C16H10Br2F4N6O2 (P-1) was studied in r2SCAN+rVV10, where its per-atom electron population of the occupied N(2p) states equals 3.7, its occupied N 2p band center relative to the valence band maximum equals -4.36 eV, its per-atom electron population of the occupied Br(4p) states equals 4.9, its occupied Br 4p band center relative to the valence band maximum equals -2.68 eV, its per-atom electron population of the occupied F(2p) states equals 5.2 and its occupied F 2p band center relative to the valence band maximum equals -6.45 eV.
Within r2SCAN meta-GGA, O6 Rh1 Sr3 Tl1 (R-3c) is found to have a per-atom electron population of the occupied Tl(6s) states of 1.0, an occupied Tl 6s band center relative to the valence band maximum of -6.19 eV, a per-atom electron population of the occupied Tl(6p) states of 0.8, an occupied Tl 6p band center relative to the valence band maximum of -3.70 eV, a per-atom electron population of the occupied Rh(4d) states of 7.3 and an occupied Rh 4d band center relative to the valence band maximum of -2.44 eV.
Ca1 La2 Rh9 (R-3m) was studied in r2SCAN meta-GGA, where its per-atom electron population of the occupied La(5d) states equals 2.2, its mean energy of the filled lanthanum 5d states measured from the Fermi level equals -2.40 eV, its per-atom electron population of the occupied La(4f) states equals 0.2, its mean energy of the filled lanthanum 4f states measured from the Fermi level equals -1.66 eV, its per-atom electron population of the occupied Rh(4d) states equals 8.3 and its mean energy of the filled rhodium 4d states measured from the Fermi level equals -2.43 eV.
B5 Mg1 O10 Y1 (P2₁/c) was studied in r2SCAN meta-GGA, where its per-atom electron population of the occupied Y(4d) states equals 1.1, its occupied Y 4d band center relative to the valence band maximum equals -2.82 eV, its per-atom electron population of the occupied B(2p) states equals 1.1, its occupied B 2p band center relative to the valence band maximum equals -5.11 eV, its per-atom electron population of the occupied O(2p) states equals 5.0 and its occupied O 2p band center relative to the valence band maximum equals -2.93 eV.
TlAg2ICl6 (P1) was studied in r2SCAN+rVV10, where its per-atom electron population of the occupied Tl(6s) states equals 1.1, its occupied Tl 6s band center relative to the valence band maximum equals -6.72 eV, its per-atom electron population of the occupied Tl(6p) states equals 1.3, its per-atom electron population of the occupied Ag(4d) states equals 9.9, its occupied Ag 4d band center relative to the valence band maximum equals -1.93 eV and its per-atom electron population of the occupied I(5p) states equals 4.7.
Within r2SCAN+rVV10, C₁₇H₁₈N₂O (P-1) is found to have a per-atom electron population of the occupied C(2p) states of 2.8, an occupied C 2p band center relative to the valence band maximum of -5.41 eV, a per-atom electron population of the occupied H(1s) states of 0.7, an occupied H 1s band center relative to the valence band maximum of -6.26 eV, a per-atom electron population of the occupied O(2p) states of 4.7 and an occupied O 2p band center relative to the valence band maximum of -3.60 eV.
Within r2SCAN+rVV10, Cs2 I6 In1 Sb1 (R-3) is found to have a per-atom electron population of the occupied Cs(5p) states of 6.0, a mean energy of the filled cesium 5p states measured from the Fermi level of -9.76 eV, a per-atom electron population of the occupied In(5s) states of 1.7, a mean energy of the filled indium 5s states measured from the Fermi level of -4.52 eV, a per-atom electron population of the occupied In(5p) states of 1.3 and a per-atom electron population of the occupied Sb(5s) states of 1.9.
Al1 Mg2 Pd1 Pt2 Zr3 (Amm2) was studied in r2SCAN meta-GGA, where its per-atom electron population of the occupied Zr(4d) states equals 3.1, its mean energy of the filled zirconium 4d states measured from the Fermi level equals -2.35 eV, its per-atom electron population of the occupied Pd(4d) states equals 9.4, its mean energy of the filled palladium 4d states measured from the Fermi level equals -3.89 eV, its per-atom electron population of the occupied Pt(5d) states equals 8.9 and its mean energy of the filled platinum 5d states measured from the Fermi level equals -4.10 eV.